DFT results

C16H14N2O10 (P-1) by r²SCAN+rVV10 => me* (6° from [110]) 1.3 m0, me* (6° from [1−10]) 22 m0
MgO(100)/UO2F2(0001) stack by r²SCAN+rVV10 => work per unit area to separate the interface into two free surfaces 0.31 J/m^2, shortest interfacial contact distance 2.20 Å, interface dipole barrier -1.13 eV
CsN3 (R-3m) by GGA-PBEsol => lowest ω_opt(Γ) (< 0 if imaginary) 98.46 cm-1, ε∞ (isotropic average) 2.332, mean long-wavelength refractive index 1.527, extraordinary minus ordinary refractive index 0.354
tetragonal LaVO4 (I41/amd) by MGGAC => calculated Eg^dir 3.806 eV
Ba2ZnO3(001)/cubic ZnS(110) heterojunction by r²SCAN+rVV10 with HSE06 band edges => valence band offset Ev(film) − Ev(substrate) -0.640 eV, conduction band offset Ec(film) − Ec(substrate) 0.425 eV
Sr2Pd2Si (C2/c) by r²SCAN => g(EF) 0.54 per eV per atom
MgMnAsO6 (P-31c) by r²SCAN+U => K0 149 GPa
RbCrV2O7 (P2/c) by r²SCAN (remark: the magnetic order is undecided) => max. atomic moment 2.32 μB, μ_0M_s 0.25 T, magnetic energy difference ΔE = E_other − EFM (lowest-energy other order) 0.0 meV per magnetic atom
C12H12BrNO5 (P21) by r²SCAN+rVV10 => CBM effective mass 6.00 m0
VCuGa2 (P4/mmm) by r²SCAN => shortest Cu–Ga distance 2.64 Å, shortest V–Ga distance 2.64 Å
BaSr3Sn4O12 (Pm) by r²SCAN => calculated electronic band gap 2.4 eV
BaTa2O6 (P4/mmm) by GGA-PBEsol (remark: without LO-TO splitting) => maximum zone-center phonon frequency (no LO-TO splitting) 884 cm-1
TlMn2InCl6 (C2/c) by r²SCAN+U+rVV10 => principal EFG component Vzz at the Tl site -3.95 ×10²¹ V/m², ηQ(Tl) 0.16, principal EFG component Vzz at the Mn site 4.41 ×10²¹ V/m², ηQ(Mn) 0.62, absolute value of the nuclear quadrupole coupling constant of manganese 35.2 MHz, position of the highest-frequency peak in the manganese NQR spectrum 9.93 MHz
MoSi2 (P6222), temperature: 1600 by PET-MAD, by classical dynamics at 300 K => linear CTE at 300 K (MD, universal potential) 9.9 10⁻⁶/K
Nb (Im-3m), interstitial hydrogen diffusion, bcc by r²SCAN => three-dimensional migration energy 0.14 eV
NbVAs (Pnma) by r²SCAN => C11 301 GPa, C12 184 GPa, C13 131 GPa, C22 270 GPa, C23 137 GPa, C33 340 GPa
PbMgHgF6 (P-31c) by r²SCAN + SOC => spin-splitting energy ΔE (VB) 0.00 meV, valence-band linear Rashba/Dresselhaus spin-splitting coefficient 0.00 eV Å, conduction-band spin splitting Δc 0.00 meV, coefficient α of the linear-in-k spin splitting in the conduction band 0.00 eV Å
CaLaMgSbO6 (P21) by r²SCAN => magnetic moment per atom 0.0 μB/atom
NiMn2O6 (P-31m) by HSE06 => calculated minimum direct energy gap 2.88 eV
C15H11NO2 (P-1) by r²SCAN+rVV10 => mean C Bader volume 10.0 Å³, mean H Bader volume 6.5 Å³, mean O Bader volume 18.3 Å³, mean N Bader volume 11.0 Å³
Sn3O4 (P42/mbc) by r²SCAN => one-dimensional rms displacement of Sn atoms at 298 K 0.099 Å, one-dimensional rms displacement of O atoms at 298 K 0.109 Å
C15 ZrFe2 (Fd-3m) by r²SCAN+DMFT at 600 K with a fixed double counting => magnetic-ion character at the poorer band edge in DMFT, set to 0 if gapless or if a wide band determines the gap 0.00 %, mean persistent Fe moment (DMFT) 0.83 μB
CsFeCr2O8 (C2/m) by r²SCAN+U => shortest Cr–O distance 1.60 Å, shortest Fe–O distance 1.99 Å, shortest Cs–O distance 3.15 Å
LaRu2Ge2 (I4/mmm) by HSE06 => lowest ω_opt(Γ) (< 0 if imaginary) 105.2 cm-1
Ba3Ta2S8 (P2/m) by r²SCAN+rVV10 => C11 68.9 GPa, C12 25.2 GPa, C13 39.6 GPa, C22 88.7 GPa, C23 29.2 GPa, C33 88.8 GPa
Fddd Ag2SO4(001) on Fddd Ag2SeO4(001) by r²SCAN+rVV10 => work per unit area to separate the interface into two free surfaces 1.03 J/m^2, shortest interfacial contact distance 2.33 Å, interface dipole barrier -0.153 eV
SrCoAl2 (P21/m) by PET-OMat-S (machine-learned potential) => Voigt–Reuss–Hill shear modulus 31.20 GPa, Young's modulus (Voigt–Reuss–Hill average) 77.38 GPa, Poisson's ratio (Voigt–Reuss–Hill average) 0.240, longitudinal sound velocity vl (polycrystalline) 4.808 km s⁻¹, vt (polycrystal) 2.811 km s⁻¹, Debye temperature ΘD from the average sound velocity 335.9 K
CaCoZnP (P4/nmm) by r²SCAN => imaginary part of the dielectric constant due to interband transitions at 0.5 eV 54, imaginary part of the dielectric constant due to interband transitions at 0.75 eV 52, imaginary part of the dielectric constant due to interband transitions at 1 eV 39, imaginary part of the dielectric constant due to interband transitions at 1.25 eV 22, imaginary part of the dielectric constant due to interband transitions at 1.5 eV 13, imaginary part of the dielectric constant due to interband transitions at 2 eV 9.2
K3CrO4 (Fmm2) by HSE06 => clamped-ion dielectric permittivity ε(∞) 2.73, index of refraction 1.65, birefringence Δn 0.024, normal-incidence reflectivity from ε∞ 0.060, electronic dipole polarizability 12.0 Å³ per formula unit
K3Sc3MoO8 (C2/m) by r²SCAN+U => formation energy from the elements -2.9 eV per atom
KTP-type RbTiO(PO4), self-trapped electron polaron by r²SCAN => stabilisation energy of the self-trapped state 0.80 eV, trap level below the conduction band edge 1.78 eV, strain energy of the distorted lattice 0.98 eV, migration barrier 0.22 eV
RbKFe2Br8 (P-1) by r²SCAN+U+rVV10 => CBM effective mass 14.00 m0